{"formula": "Pb7Sn3", "sg": "C2/m", "xc": "r²SCAN", "unit cell volume (Z = 2) [Å³]": 602.0, "volume per atom [Å³]": 30.10}
{"formula": "VNi", "sg": "P4/mmm", "xc": "MACE-MPA-0 (machine-learned potential)", "unit cell volume [Å³]": 24.10, "number of atoms in the cell": 2, "volume per atom [Å³]": 12.05}
{"formula": "Ge2Si", "sg": "P3m1", "xc": "PET-OMat-S (machine-learned potential)", "unit cell volume (12 atoms) [Å³]": 270.9, "volume per atom [Å³]": 22.57}
{"formula": "Na2UO4", "sg": "P2/m", "xc": "r2SCAN+rVV10", "unit cell volume [Å³]": 943.7, "number of formula units Z": 9}
{"formula": "La4Al3In", "sg": "C2/m", "xc": "rev-vdW-DF2", "unit cell volume [Å³]": 441.4, "number of formula units Z": 2, "volume per atom [Å³]": 27.59}
{"formula": "IrRhIn4", "sg": "P4/mmm", "xc": "SCAN", "unit cell volume [Å³]": 124.7, "number of formula units Z": 1, "volume per atom [Å³]": 20.78}
{"formula": "Rb3NaAu2Sb2", "sg": "Pm", "xc": "SevenNet-0 (machine-learned potential)", "remark": "doubtful: it relaxed to a cell whose proportions differ from the given one's by over 8%", "unit cell volume [Å³]": 288.6, "number of formula units Z": 1, "volume per atom [Å³]": 36.08}
{"formula": "SrPbSe2", "sg": "R-3m", "xc": "PBE", "unit cell volume (hexagonal axes) [Å³]": 369.8, "number of formula units Z": 3}
{"formula": "TaWN2", "sg": "P3m1", "xc": "vdW-DF-C09", "unit cell volume [Å³]": 98.41, "number of atoms in the cell": 8}
{"formula": "ordered Sn1.5Si0.5O6P", "sg": "P2_12_12_1", "xc": "r²SCAN", "unit cell volume (72 atoms) [Å³]": 1002, "volume per atom [Å³]": 13.91}
{"formula": "TaNb2Au", "sg": "Cmmm", "xc": "LDA", "unit cell volume [Å³]": 135.2, "number of formula units Z": 2}
{"formula": "GaSi2As", "sg": "I-42d", "xc": "r²SCAN", "unit cell volume [Å³]": 343.4, "number of atoms in the cell": 16}
{"formula": "CsAgZrTe2S", "sg": "Cmcm", "xc": "r2SCAN+rVV10", "unit cell volume (24 atoms) [Å³]": 723.8}
{"formula": "MgBeMn2Te4", "sg": "R3m", "xc": "PBEsol", "remark": "not the ground state", "unit cell volume (hexagonal axes, Z = 3) [Å³]": 692.9}
{"formula": "Cu3Al", "sg": "I4/mmm", "xc": "r2SCAN+rVV10", "unit cell volume (8 atoms) [Å³]": 95.48}
{"formula": "PbHg3Te4", "sg": "Amm2", "xc": "PBEsol", "unit cell volume [Å³]": 597.2, "number of atoms in the cell": 16}
{"formula": "FeSn3", "sg": "I4_1/acd", "xc": "r²SCAN", "unit cell volume (64 atoms) [Å³]": 1462}
{"formula": "Sr2RuPbO6", "sg": "P4/mmm", "xc": "PBEsol", "unit cell volume (10 atoms) [Å³]": 138.0}
{"formula": "HfAsH", "sg": "P-6m2", "xc": "r2SCAN+rVV10", "unit cell volume (Z = 1) [Å³]": 40.08, "volume per atom [Å³]": 13.36}
{"formula": "CrVO4-type GaPO4", "sg": "Cmcm", "xc": "r2SCAN+U", "unit cell volume (24 atoms) [Å³]": 247.2}
{"formula": "KTlPo2", "sg": "I4/mcm", "xc": "r2SCAN+rVV10", "unit cell volume (Z = 4) [Å³]": 581.0}
{"formula": "CaCePt2As2", "sg": "P-3m1", "xc": "r²SCAN", "unit cell volume [Å³]": 129.1, "number of atoms in the cell": 6}
{"formula": "ordered Cs0.5Rb0.5OCN", "sg": "Pma2", "xc": "r²SCAN", "unit cell volume (16 atoms) [Å³]": 316.5}
{"formula": "BiSbSeTe2", "sg": "P2/m", "xc": "PET-OMAD-S+D3(BJ) (machine-learned potential)", "unit cell volume (10 atoms) [Å³]": 289.1}
{"formula": "ordered Cd0.5Mg0.5Te", "sg": "R3m", "xc": "PET-OMAD-S (machine-learned potential)", "unit cell volume (hexagonal axes, 12 atoms) [Å³]": 405.3, "volume per atom [Å³]": 33.77}
{"formula": "Si", "sg": "C2/m", "xc": "PET-OMat-S (machine-learned potential)", "unit cell volume [Å³]": 339.8, "number of atoms in the cell": 16, "volume per atom [Å³]": 21.24}
{"formula": "MnSbF8", "sg": "P-1", "xc": "r²SCAN", "unit cell volume (20 atoms) [Å³]": 268.8}
{"formula": "Ge7Sn", "sg": "P3m1", "xc": "PET-OMat-S (machine-learned potential)", "unit cell volume [Å³]": 204.1, "number of atoms in the cell": 8}
{"formula": "K6AsBi", "sg": "P-6m2", "xc": "r²SCAN", "unit cell volume [Å³]": 330.1, "number of atoms in the cell": 8}
{"formula": "Ti4CN3", "sg": "P4/mmm", "xc": "PET-OMat-S (machine-learned potential)", "unit cell volume [Å³]": 78.06, "number of atoms in the cell": 8}
{"formula": "Pt8GaGe2", "sg": "Immm", "xc": "PBEsol", "unit cell volume [Å³]": 335.0, "number of formula units Z": 2}
{"formula": "monoclinic Gd2Mo3O12", "xc": "r²SCAN", "unit cell volume (68 atoms) [Å³]": 935.0, "volume per atom [Å³]": 13.75}